We ran PBEsol on triclinic CdGaAlSe₃Te (space group P1) and found that its unit-cell volume is 188.4 Å³ and its number of formula units Z is 1.

When rhombohedral Sc₄C₂TeSe (space group R3m) is calculated with r2SCAN+D3(BJ), the unit-cell volume (hexagonal axes) is 1061 Å³ and the number of formula units Z is 6.

When orthorhombic Ta₄NbBi (space group Amm2) is calculated with HSE06, the unit-cell volume is 226.0 Å³ and the number of atoms in the cell is 12.

We ran r2SCAN on orthorhombic Ti₂TaCo (space group Ama2) and found that its unit-cell volume (Z = 4) is 241.9 Å³.